{"compound": "Ta₂NiIrPt₂Zn₂", "space_group": "No. 21", "system": "-1.6% biaxial strain in the (001) plane", "method": "PBEsol+DMFT", "γ_el [mJ/(mol K²)]": 17.424}
{"compound": "Ti₆HfAl", "space_group": "No. 187", "system": "+1% biaxial strain in the (0001) plane", "method": "PBEsol+DMFT", "γ_el [mJ/(mol K²)]": 22.168}
{"compound": "ZrCoSi", "space_group": "P4/nmm", "system": "(100) surface, 9.3 Å film", "method": "PBEsol+DMFT", "γ_el [mJ/(mol K²)]": 5.820}
{"compound": "Ti₃GaO", "space_group": "No. 63", "system": "(110) slab, 5.9 Å film", "method": "PBEsol+DMFT", "γ_el [mJ/(mol K²)]": 17.840}
{"compound": "Sc2NbB6", "space_group": "P6/mmm", "method": "PBEsol+DMFT", "γ_el [mJ/(mol K²)]": 4.095}
{"compound": "Rh₂Co₃", "space_group": "No. 139", "system": "at 6 GPa", "method": "PBEsol+DMFT", "γ_el [mJ/(mol K²)]": 56.45}
{"compound": "ZrVNi₂Ge₄", "space_group": "No. 99", "method": "PBEsol+DMFT", "γ_el [mJ/(mol K²)]": 26.136}
{"compound": "TaNiGa", "space_group": "No. 189", "method": "PBEsol+DMFT", "γ_el [mJ/(mol K²)]": 3.789}
{"compound": "YIrNiP2", "space_group": "I-4m2", "method": "PBEsol+DMFT", "γ_el [mJ/(mol K²)]": 9.180}
{"compound": "Pd₃TeSe₅", "space_group": "No. 146", "method": "PBEsol+DMFT", "γ_el [mJ/(mol K²)]": 9.765}
{"compound": "rock salt titanium carbide (TiC)", "space_group": "No. 225", "experimental value": "Sommerfeld coefficient = 0.51 mJ/(mol K²) (B1 (NaCl type))", "method": "PBEsol+DMFT", "γ_el [mJ/(mol K²)]": 0.678}
{"compound": "Ni2AuCuN", "space_group": "P4/mmm", "method": "PBEsol+DMFT", "γ_el [mJ/(mol K²)]": 11.000}
{"compound": "NbAg₂", "space_group": "No. 191", "system": "+2.25% shear strain between [0001] and [1-100]", "method": "PBEsol+DMFT", "γ_el [mJ/(mol K²)]": 2.406}
{"compound": "Ti₃TaMo₈", "space_group": "No. 71", "method": "PBEsol+DMFT", "γ_el [mJ/(mol K²)]": 19.97}
{"compound": "Ti₂AgPtGa₂", "space_group": "No. 187", "method": "PBEsol+DMFT", "γ_el [mJ/(mol K²)]": 15.414}
{"compound": "Ta2WVS8", "space_group": "Imm2", "system": "at 1.5 GPa", "method": "PBEsol+DMFT", "γ_el [mJ/(mol K²)]": 18.54}
{"compound": "Hf₂TiSnZn₂N₂", "space_group": "No. 38", "method": "PBEsol+DMFT", "γ_el [mJ/(mol K²)]": 12.160}
{"compound": "NiNb2S4Se2", "space_group": "C2/m", "system": "+2.4% shear strain between [001] and [010]", "method": "PBEsol+DMFT", "γ_el [mJ/(mol K²)]": 4.608}
{"compound": "SrNi2Al", "space_group": "R-3m", "method": "PBEsol+DMFT", "γ_el [mJ/(mol K²)]": 6.656}
{"compound": "NaRuO₃", "space_group": "No. 11", "method": "PBEsol+DMFT", "γ_el [mJ/(mol K²)]": 17.380}
{"compound": "LaTi₂B₂", "space_group": "No. 139", "method": "PBEsol+DMFT", "γ_el [mJ/(mol K²)]": 12.065}
{"compound": "FeCo₂AlC", "space_group": "No. 123", "system": "-1% biaxial strain in the (100) plane", "method": "PBEsol+DMFT", "γ_el [mJ/(mol K²)]": 20.990}
{"compound": "PtNi₄", "space_group": "No. 87", "system": "-4.5% uniaxial strain along [110], other dimensions held", "method": "PBEsol+DMFT", "γ_el [mJ/(mol K²)]": 60.00}
{"compound": "CoNi₅", "space_group": "No. 10", "system": "(001) slab, 18.0 Å film", "method": "PBEsol+DMFT", "γ_el [mJ/(mol K²)]": 144.78}